Calculated properties

crystal; space group; case; functional; remark; result
monoclinic RbBiO2; C2/c, monoclinic; -; r2SCAN+rVV10; -; theoretical bandgap energy 2.31 eV
trigonal Mg3Ni2Cu3Sb3; P3m1, trigonal; -; r²SCAN; -; ΔE_f -0.16 eV/atom
Cu2IrCl6; R-3; -; optB86b-vdW; -; net magnetic moment μ 0.00 μ_B/atom
CrPO4; Imma; -; r2SCAN+U; -; "calculated density 3.43 g/cm³; energy above the convex hull of competing phases -40 meV/atom"
tetragonal SnPb2S3; I4/mmm, tetragonal; +1.5% uniaxial strain along [001]; AM05+SOC; -; "strain energy 2.222 meV/atom; uniaxial stress σ (positive in tension) 1.860 GPa"
orthorhombic RhAl2; Pnma, orthorhombic; -; r²SCAN; -; "calculated density 5.97 g/cm³; energy above the convex hull of competing phases 49 meV/atom; cohesive energy (E_coh) 5.04 eV/atom; total density of states (TDOS) at E_F 0.27 per eV per atom"
tetragonal PdPb2; I4/mcm, tetragonal; -; GGA-PBEsol; -; net magnetic moment μ 0.00 μ_B/atom
TaNb2GaB4; P-6m2; -; GGA-PBEsol; -; theoretical bandgap energy 0.00 eV
antiperovskite Ti3AlC; -; -2.25% biaxial strain in the (001) plane; r2SCAN+rVV10; -; "electronic density of states near the Fermi level (within about 0.2 eV) 0.571 states/eV per atom; strain energy 18.79 meV/atom; average in-plane stress (tensile positive) -9.645 GPa"
CaBe2Ge2-type ThCo2P2; -; -; r²SCAN; the magnetic order is undecided; net magnetic moment μ 0.00 μ_B/atom
LiAuAs2I8; C2; -; r²SCAN; -; net magnetic moment μ 0.00 μ_B/atom
tetragonal Al5PAs4; I-4m2, tetragonal; substitutional Pb on the Al site (site 3 of 3), 1 in 25; PBE0; doubtful; net spin magnetic moment per cell 1 μ_B
rhombohedral Zn(OH)F; R3m, rhombohedral; -; r2SCAN+rVV10; -; "calculated density 4.22 g/cm³; energy above the convex hull of competing phases 28 meV/atom; cohesive energy (E_coh) 3.76 eV/atom"
trigonal Ta2NbCN2; P3m1, trigonal; -; r²SCAN; -; "phonon-limited basal-plane resistivity at room temperature 15.16 uOhm cm; e-ph resistivity at room temperature (I ∥ c) 175.7 uOhm cm; λ 0.306; average distance an electron travels between collisions at room temperature 6.667 nm"
tetragonal Li2ZrHgCd2; P4/mmm, tetragonal; -; r²SCAN; -; "α²F-weighted log-average phonon energy from r2SCAN 11.0 meV; defect-free London length λ_L with the r2SCAN functional 44 nm; coherence length ξ of the defect-free superconductor calculated with the r2SCAN functional 837 nm; λ_ep⟨(ħω)²⟩ with the r²SCAN functional 136 meV²; thermodynamic critical field H_c at 0 K 7 mT"
orthorhombic RePt; Pmma, orthorhombic; -; GGA-PBE; without LO-TO splitting; ω_max(Γ) 177 cm-1